Computed values

We ran r2SCAN with HSE06 band edges on N on the O site (NO) in β-aluminum titanate (4c site (0, 0.24, 0.25), most favorable growth conditions for this defect) and found that its defect formation energy at mid-gap is 1.86 eV.
When interstitial S in Rb2Ag4S3 (space group C2/m) (in the growth that favours it most) is calculated with r2SCAN with HSE06 band edges (remark: further charges may be stable), the defect formation energy at mid-gap is 0.92 eV.
When Mn on the Sc site (MnSc) in scandium tellurate (space group #136) (growth conditions giving the lowest defect formation energy) is calculated with r2SCAN with HSE06 band edges, the defect formation energy at mid-gap is 0.49 eV.
We ran r2SCAN with HSE06 band edges on a Sn antisite on the Ti site (SnTi) in TiSn3O8 (space group #71) (growth conditions giving the lowest defect formation energy) (remark: Its formation energy is below zero at every Fermi level, so either the crystal takes up this defect in bulk, or a competing phase that would limit it isn't listed) and found that its defect formation energy at mid-gap is -0.29 eV.
We ran r2SCAN with HSE06 band edges on an interstitial H atom (H_i) in NdCuS2 (space group #14) (growth conditions giving the lowest defect formation energy) and found that its defect formation energy at mid-gap is 1.71 eV.
When As on the Se site (AsSe) in orthorhombic iron diselenide (growth conditions giving the lowest defect formation energy) is calculated with r2SCAN with HSE06 band edges (remark: further charges may be stable), the defect formation energy at mid-gap is 0.69 eV.
When an O monovacancy (VO) in double perovskite strontium zinc tungstate (space group #14) (4e position (0.31, 0.24, 0.03), grown under conditions most conducive to this defect) is calculated with r2SCAN with HSE06 band edges (remark: The perfect crystal gains by a distortion that a defect or a carrier set off in another calculation, so it is probably unstable at 0 K, and these numbers are for the undistorted form), the defect formation energy at mid-gap is -0.23 eV.
When Sn on the In site (SnIn) in double perovskite barium indium niobate (growth conditions giving the lowest defect formation energy) is calculated with r2SCAN with HSE06 band edges, the defect formation energy at mid-gap is -0.90 eV.
We ran r2SCAN+rVV10 with HSE06 band edges on a Zn antisite on the Cd site (ZnCd) in ordered Cd0.8Zn0.2Te (space group #160) (3a site at x = 0, y = 0, z = 0, growth conditions giving the lowest defect formation energy) and found that its defect formation energy at mid-gap is 0.01 eV.
When Dy on Ge's site in Ge(SO3)2 (space group P21/c) (in the growth that favours it most) is calculated with r2SCAN with HSE06 band edges (remark: further charges may be stable), the defect formation energy at mid-gap is 2.99 eV.
When interstitial Co in 2H-MoS2 (space group P63/mmc) (in the growth that favours it most) is calculated with r2SCAN+rVV10 with HSE06 band edges, the defect formation energy at mid-gap is 1.16 eV.
When F vacancy in Ba2Ti4O9F2 (space group C2/m) (in the growth that favours it most) is calculated with r2SCAN with HSE06 band edges (remark: further charges may be stable), the defect formation energy at mid-gap is -0.81 eV.
We ran r2SCAN+rVV10 with HSE06 band edges on F vacancy in C8H4F3N (space group P21/c) (site 4e at 0.2 0.61 0.25, in equilibrium with the phases into which the crystal would decompose) (remark: further charges may be stable) and found that its defect formation energy at mid-gap is 1.63 eV.
When an Ag antisite on the Tl site (AgTl) in TlAgTe (space group #62) (growth conditions giving the lowest defect formation energy) is calculated with r2SCAN+rVV10 with HSE06 band edges, the defect formation energy at mid-gap is 0.63 eV.
When an interstitial H atom (H_i) in ScInTe3 (space group #36) (growth conditions giving the lowest defect formation energy) is calculated with r2SCAN+rVV10 with HSE06 band edges, the defect formation energy at mid-gap is 1.48 eV.
We ran r2SCAN with HSE06 band edges on Mg on the Li site (MgLi) in Li5TaO5 (space group #12) (4i site at (0.29, 0, 0.15), under the growth conditions most favorable for the defect) (remark: further charges may be stable) and found that its defect formation energy at mid-gap is -0.94 eV.